Simulation summary

## Ba3Ag4Zn4 [Immm]
DFT-r2SCAN results
bulk modulus: 39 GPa

## CaAg4Al8Si [P4mm]
DFT-r2SCAN results
states at the Fermi level: 0.27 per eV per atom

## CuBS2 [P-1]
DFT-r2SCAN results
net magnetic moment: 0.00 μB per atom

## Ti5Si3C(0001) slab [P63/mcm], terminated by Ti2C over Ti3Si3
DFT-r2SCAN results
work function: 2.67 eV

## LiCuGa2Se4 [I-42m], Zn dopant on a Ga site, substituted fraction x = 1/10
PBEsol+D3(BJ) results
remark: doubtful: it includes the strain energy of another functional's geometry
substitution energy: 0.64 eV

## Ba2HfTiO6 [Fm-3m]
r²SCAN shifted to the HSE06 gap results
refractive index at long wavelengths: 2.14
electronic permittivity: 4.59
refractive index at 589 nm: 2.20
Abbe number: 26
onset of direct absorption at 1 per μm: 4.14 eV
calculated onset above band gap: 0.15 eV

## stannite Cu2MgSnS4, N dopant on a S site
r²SCAN with HSE06 band edges results
unpaired electrons (charge 0): 1
unpaired electrons (charge -1): 0.00

## Ba6PdPt2Au [R3]
DFT-r2SCAN results
shear modulus: 10.3 GPa
Young's modulus: 27.3 GPa
Poisson ratio: 0.32
density: 6.23 g/cm³
hydrostatic bulk modulus: 25.4 GPa
universal anisotropy index: 0.21

## Sr2Ga2Al2TeS7 [Cm], ε_[100] = -2.4%, uniaxial
DFT-r2SCAN results
static dielectric constant: 9.1

## CsScV2S7 [C2]
r²SCAN+rVV10 shifted to the HSE06 gap results
calculated onset above band gap: 0.28 eV
onset of direct absorption at 10 per μm: 2.54 eV
direct absorption at 589 nm: 0.00 per μm
efficiency of an ideal solar cell 0.5 μm thick by direct absorption: 12.7 %

## monoclinic ZrO2, Ca–Ca complex (Ca(Zr)–Ca(Zr))
DFT-HSE06 results
remark: the host may rearrange around Ca_Zr–Ca_Zr(+1); a lower state of Ca_Zr–Ca_Zr(+1) may be missing
net spin moment (charge +1): 1 μB

## chalcopyrite CuAlS2, interstitial Cu diffusion, ion charge: 1, path: the easiest that leads in all three directions
r²SCAN on a learned potential's paths results
migration barrier in all three directions: 0.24 eV

## CaTl2Br4 [C2/m], (100) surface, 18.3 Å film
HISS results
calculated smallest direct gap: 4.716 eV

## Rh2GeAs [Pmc21]
DFT-r2SCAN results
elastic constant (C11): 256 GPa
elastic constant (C12): 137 GPa
elastic constant (C13): 121 GPa
elastic constant (C22): 261 GPa
elastic constant (C23): 121 GPa
elastic constant (C33): 334 GPa

## Sr2AgP [R-3m]
DFT-HSE06 results
calculated band gap: 1.02 eV

## CuZrF6 [P-1]
DFT-r2SCAN results
mean Bader charge (Cu): 1.49 e
mean Bader charge (Zr): 2.90 e
mean Bader charge (F): -0.73 e

## K2ZrGe2O7 [C2/c], Dy dopant on a K site, defect formation energy minimized over growth conditions
r²SCAN with HSE06 band edges results
remark: further charges may be stable
formation energy with Fermi level at valence band top (charge +2): -4.80 eV
formation energy with Fermi level at valence band top (charge +1): -0.48 eV
formation energy with Fermi level at valence band top (charge 0): 2.91 eV

## SrAg2SnBr6 [R-3]
r²SCAN+rVV10 results
calculated band gap: 3.02 eV

## Sc2Pd9Te [P4/mmm]
DFT-HSE06 results
formation energy: -0.82 eV per atom

## Pd3Pt7 [C2/m]
r²SCAN with spin–orbit coupling results
magnetic anisotropy constant: 0.44 MJ/m³
spin magnetisation: 0.19 T

## Cs2PbUS4 [P2/m]
r²SCAN+rVV10 shifted to the HSE06 gap results
refractive index at 589 nm (nearly perpendicular to the ab plane): 2.23
refractive index at 589 nm (at 5° from a): 2.41
refractive index at 589 nm (along b): 2.45

## Li2NiP2S6 [P312]
DFT-r2SCAN results
field gradient Vzz (Ni): 0.69 ×10²¹ V/m²
field gradient's asymmetry (Ni): 0.00
quadrupole coupling size (Ni): 2.69 MHz
highest NQR line (Ni): 1.35 MHz
field gradient Vzz (P): -0.87 ×10²¹ V/m²
field gradient's asymmetry (P): 0.00

## double perovskite Ba2YOsO6
DFT-r2SCAN results
distance to the next valence band of its spin: 0.34 eV

## Sb6O5F8 [P1]
DFT-HSE06 results
electronic permittivity: 3.24
refractive index: 1.80
birefringence: 0.165
reflectance below the gap: 0.082
electronic polarisability: 32.8 Å³ per formula unit